First-principles data

r²SCAN gives Zr4Ge3Si (No. 6) a real part of the relative permittivity at 633 nm of 1.3 and an imaginary part of the dielectric function at 633 nm of 18.